Experiment gives CdTe (F-43m) a band gap of 1.5 eV (bulk). According to G₀W₀@r2SCAN, plus r2SCAN's shift by spin-orbit coupling, zinc-blende CdTe in F-43m (on the r2SCAN+rVV10 structure) has a computed band gap of 1.5 eV.